First-principles data

silver diphosphide (AgP2) [C2/m] was studied in r2SCAN, where its energy above hull (E_hull) equals 84 meV per atom, its cohesion energy equals 3.18 eV/atom, its total DOS at the Fermi energy equals 0.05 per eV per atom, its unenhanced Sommerfeld coefficient γ equals 0.36 mJ/(mol K²) and its D_calc equals 5.15 g cm⁻³. Experiment gives AgP2 (P21/c) a density of 5.01 g/cm³.

Within r2SCAN+rVV10, As2 La6 Pt1 [P6̄2m] is found to have an energy above hull (E_hull) of 68 meV per atom, a cohesion energy of 5.23 eV/atom, a total DOS at the Fermi energy of 0.79 per eV per atom, an unenhanced Sommerfeld coefficient γ of 16.74 mJ/(mol K²), a D_calc of 7.69 g cm⁻³ and a formation energy per atom including spin-orbit coupling of -1.046 eV/atom.

Within r2SCAN, YNiGeSi [Cmcm] is found to have an energy above hull (E_hull) of 0.0 meV per atom, a cohesion energy of 5.17 eV/atom, a total DOS at the Fermi energy of 0.33 per eV per atom, an unenhanced Sommerfeld coefficient γ of 3.16 mJ/(mol K²) and a D_calc of 6.15 g cm⁻³.

Ag5 Ca6 Pt1 [Cmmm] was studied in r2SCAN, where its energy above hull (E_hull) equals 32 meV per atom, its cohesion energy equals 3.11 eV/atom, its total DOS at the Fermi energy equals 0.71 per eV per atom, its unenhanced Sommerfeld coefficient γ equals 20.2 mJ/(mol K²), its D_calc equals 5.58 g cm⁻³ and its formation energy per atom including spin-orbit coupling equals -0.390 eV/atom.